| Compound | Symmetry | System | Functional | Result |
|---|---|---|---|---|
| Sc3CoRu2Sn3 | P-62m, No. 189 | - | DFT (r2SCAN) | electric field gradient Vzz at Sc 2.15 ×10²¹ V/m²; (Vxx − Vyy)/Vzz at the Sc site 0.04; magnitude of the Sc quadrupole coupling constant 11.4 MHz; highest-frequency Sc NQR line 2.45 MHz; electric field gradient Vzz at Co 12.2 ×10²¹ V/m²; (Vxx − Vyy)/Vzz at the Co site 0.00 |
| Zn5Te4Se | R3m, No. 160 | temperature: 300, mass of: Se, mass: 32.1 | Boltzmann equation in r2SCAN, with Se's mass set to 32.1 | share of κ_lat due to interband phonon tunnelling at 300 K (r2SCAN, Boltzmann equation, mass substitution on one element) 1.00 %; four-phonon contribution to the total scattering rate of heat-carrying phonons at 300 K with one element's mass modified (BTE, r2SCAN) 16.0 %; κ-weighted median phonon MFP at 300 K with mass substitution on one element (Boltzmann transport, r2SCAN meta-GGA) 236.6 nm; lattice thermal conductivity along the a axis at 300 K from the Boltzmann transport equation in r2SCAN with the atomic mass of one element changed 11.57 W/m·K; r2SCAN lattice thermal conductivity κ_lat in the b direction at 300 K from the Boltzmann transport equation with one element's mass altered 11.57 W/m·K; κph ∥ c (300 K, phonon BTE, DFT-r2SCAN, modified mass for one element) 9.14 W/m·K |
| LaAsO3 | P21/c, No. 14 | - | DFT (r2SCAN) | number of 5d electrons per lanthanum atom in filled states 1.1; centroid of the occupied La 5d PDOS (E_VBM = 0) -3.21 eV; number of 4f electrons per lanthanum atom in filled states 0.2; centroid of the occupied La 4f PDOS (E_VBM = 0) -2.26 eV; number of 4s electrons per arsenic atom in filled states 1.2; centroid of the occupied As 4s PDOS (E_VBM = 0) -7.14 eV |
| tetracobalt nitride (Co4N) | Pm-3m, No. 221 | -2% strain applied along the [111] axis | DFT (PBEsol) | lowest ω_opt(Γ) (< 0 if imaginary) 103.4 cm-1 |